Computed values

* Ba2NdSbO6 (space group R-3, no. 148), N atom occupying an O lattice site (NO), growth conditions giving the lowest defect formation energy: r2SCAN with HSE06 band edges (remark: further charges may be stable) formation energy with Fermi level in mid gap 2.40 eV
* SrCa5O6 (space group C2/m, no. 12), Li atom occupying a Sr lattice site (LiSr), growth conditions giving the lowest defect formation energy: r2SCAN with HSE06 band edges formation energy with Fermi level in mid gap -0.19 eV